First-principles data

Ti4N2AsSb (space group P-6m2, No. 187) / SevenNet-l3i5 (machine-learned potential) (remark: doubtful: it relaxed to a cell whose proportions differ from the given one's by over 8%) / lowest zone-centre optic mode frequency (negative when imaginary): 57.88 1/cm
PbC2N2S2 (space group P-1, No. 2) / r2SCAN+rVV10 / lowest zone-centre optic mode frequency (negative when imaginary): 24.19 1/cm
intermetallic Y2AuPt3 (space group P4mm, No. 99) / PBEsol / lowest zone-centre optic mode frequency (negative when imaginary): 36.19 1/cm
SrCa2S3 (strontium calcium sulfide) (space group P-3m1, No. 164) / PBEsol / lowest zone-centre optic mode frequency (negative when imaginary): 105.8 1/cm / mean clamped-ion dielectric constant: 5.110 / mean linear thermal expansivity at room temperature: 13.36 ppm/°C / α_⊥c(300 K): 13.42 ppm/°C / CTE ∥ c at room temperature: 13.24 ppm/°C / overall Grueneisen parameter (T = 300 K): 1.445
Sr6SiO8 (space group Fm-3m, No. 225) / PBEsol / lowest zone-centre optic mode frequency (negative when imaginary): 64.16 1/cm / mean clamped-ion dielectric constant: 3.671 / static refractive index n(0) averaged over directions: 1.916 / birefringence (n_e − n_o): 0.000
BaLa2ZnSe5 (barium lanthanum zinc selenide) (space group I4/mcm, No. 140), on the lattice of BaLa2ZnS5 / PBEsol / lowest zone-centre optic mode frequency (negative when imaginary): 57.59 1/cm
HfRhAs (hafnium rhodium arsenide) (space group F-43m, No. 216), on the lattice of TiRhAs / PBEsol / lowest zone-centre optic mode frequency (negative when imaginary): 212.2 1/cm / birefringence (n_e − n_o): 0.000
Al4NP2Bi (space group Pmm2, No. 25), on the lattice of Ga4NP2Bi / r2SCAN / lowest zone-centre optic mode frequency (negative when imaginary): 53.19 1/cm
GaAl4P5 (gallium aluminum phosphide) (space group I-4m2, No. 119) / GFN1-xTB (tight binding) / lowest zone-centre optic mode frequency (negative when imaginary): 80.00 1/cm
Ca2BiSb2 (calcium bismuth antimonide) (space group Immm, No. 71) / HSE06 / lowest zone-centre optic mode frequency (negative when imaginary): 54.62 1/cm
intermetallic MoW3 (space group Immm, No. 71), +1% biaxial strain in the (010) plane / PBEsol / lowest zone-centre optic mode frequency (negative when imaginary): 122.5 1/cm
SiGe7 (space group P-4m2, No. 115), at 8 GPa / LDA / lowest zone-centre optic mode frequency (negative when imaginary): 51.95 1/cm
ZrV2N (zirconium vanadium nitride) (space group P4/nmm, No. 129) / PBEsol / lowest zone-centre optic mode frequency (negative when imaginary): 98.72 1/cm / ρ_ph(300 K) in the ab plane: 40.49 uOhm cm / phonon-limited electrical resistivity ρ_c at room temperature: 83.06 uOhm cm / λ: 0.624 / mean free path l_e of conduction electrons at room temperature: 2.757 nm
GaAl3PAs3 (space group Cm) / r2SCAN / lowest zone-centre optic mode frequency (negative when imaginary): 74.83 1/cm / mean clamped-ion dielectric constant: 8.631 / static refractive index n(0) averaged over directions: 2.938
BSi2As (space group I-42d) / PET-OMAD-S (machine-learned potential) / lowest zone-centre optic mode frequency (negative when imaginary): 142.9 1/cm
MgHgSn2As3P (space group P1), +0.75% biaxial strain in the (001) plane / PET-OMat-S (machine-learned potential) / lowest zone-centre optic mode frequency (negative when imaginary): 38.65 1/cm